{"compound": "Ca2TiIrO6", "space_group": "P21/c", "method": "r²SCAN", "DOS at the Fermi level [per eV per atom]": 0.39}
{"compound": "La5RuIn", "space_group": "P4/mmm", "method": "r²SCAN", "DOS at the Fermi level [per eV per atom]": 1.00}
{"compound": "Zr2In3", "space_group": "P4/m", "method": "r²SCAN", "DOS at the Fermi level [per eV per atom]": 0.51}
{"compound": "Li6Ce4F19", "space_group": "I23", "method": "r2SCAN+U", "DOS at the Fermi level [per eV per atom]": 0.61}
{"compound": "SrCa2Ni9", "space_group": "R-3m", "method": "r²SCAN", "DOS at the Fermi level [per eV per atom]": 0.69}
{"compound": "LaAl2C2", "space_group": "P-3m1", "method": "r²SCAN", "DOS at the Fermi level [per eV per atom]": 0.22}
{"compound": "perovskite-type TbRh3B", "method": "r²SCAN", "DOS at the Fermi level [per eV per atom]": 0.61}
{"compound": "Y2Cu7In3", "space_group": "P2/m", "method": "r²SCAN", "DOS at the Fermi level [per eV per atom]": 0.43}
{"compound": "CuTiTe2", "space_group": "P21/m", "method": "r²SCAN", "DOS at the Fermi level [per eV per atom]": 0.19}
{"compound": "Mg5InGa6", "space_group": "Immm", "method": "r²SCAN", "DOS at the Fermi level [per eV per atom]": 0.34}
{"compound": "Ba6S5", "space_group": "C2/m", "method": "r2SCAN+rVV10", "DOS at the Fermi level [per eV per atom]": 0.37}
{"compound": "ZrTiCSb", "space_group": "P-6m2", "method": "r²SCAN", "DOS at the Fermi level [per eV per atom]": 0.57}
{"compound": "Ti6VIr5", "space_group": "Cmmm", "method": "r²SCAN", "DOS at the Fermi level [per eV per atom]": 0.45}
{"compound": "Ti5TaC4", "space_group": "C2/m", "method": "r²SCAN", "DOS at the Fermi level [per eV per atom]": 0.40}
{"compound": "Ba4Ag", "space_group": "Fdd2", "method": "r²SCAN", "DOS at the Fermi level [per eV per atom]": 0.78}
{"compound": "Bi7Cu4S12", "space_group": "C2/m", "method": "r²SCAN", "DOS at the Fermi level [per eV per atom]": 0.13}
{"compound": "Ca6In2O", "space_group": "Fm-3m", "method": "r²SCAN", "DOS at the Fermi level [per eV per atom]": 0.50}
{"compound": "Cs2Tl3Pb", "space_group": "C2/c", "method": "r²SCAN", "DOS at the Fermi level [per eV per atom]": 0.35}
{"compound": "Mn6CoIr", "space_group": "Amm2", "method": "r²SCAN", "DOS at the Fermi level [per eV per atom]": 0.45}
{"compound": "SrPt3P", "space_group": "Cmcm", "method": "r²SCAN", "DOS at the Fermi level [per eV per atom]": 0.45}
{"compound": "K4ThPu3S8", "space_group": "R-3m", "method": "r2SCAN+rVV10", "DOS at the Fermi level [per eV per atom]": 0.58}
{"compound": "VIrPd2", "space_group": "Amm2", "method": "r²SCAN", "DOS at the Fermi level [per eV per atom]": 0.73}
{"compound": "BaMgCuGe2", "space_group": "I-4m2", "method": "r²SCAN", "DOS at the Fermi level [per eV per atom]": 0.28}
{"compound": "Ti5CuZn4", "space_group": "Pmma", "method": "r²SCAN", "DOS at the Fermi level [per eV per atom]": 0.64}
{"compound": "MgPd7As2", "space_group": "I4/mmm", "method": "r²SCAN", "DOS at the Fermi level [per eV per atom]": 0.30}
{"compound": "HfZr2NbZn8", "space_group": "R3m", "method": "r²SCAN", "DOS at the Fermi level [per eV per atom]": 0.41}
{"compound": "pyrochlore La2Ir2O7", "method": "r²SCAN", "DOS at the Fermi level [per eV per atom]": 0.38}
{"compound": "LaAgAl2", "space_group": "Cmcm", "method": "r²SCAN", "DOS at the Fermi level [per eV per atom]": 0.61}
{"compound": "La2PdPt3Ge4", "space_group": "P-4m2", "method": "r²SCAN", "DOS at the Fermi level [per eV per atom]": 0.51}
{"compound": "NbV3Mo4", "space_group": "P4/mmm", "method": "r²SCAN", "DOS at the Fermi level [per eV per atom]": 0.60}
{"compound": "Ag3Ga2Al", "space_group": "Pmmn", "method": "r²SCAN", "DOS at the Fermi level [per eV per atom]": 0.25}
{"compound": "Ti4TaAl5", "space_group": "P4/mmm", "method": "r²SCAN", "DOS at the Fermi level [per eV per atom]": 0.70}